Calculated properties

Compound & Symmetry & Theory & Result \\
\hline
HgSO$_{4}$ & Pmn2$_{1}$ & PBEsol & unit cell volume (Z = 2) 154.1 Å³ \\
AuPd & Imm2 & PBE & unit cell volume (Z = 8) 265.1 Å³ \\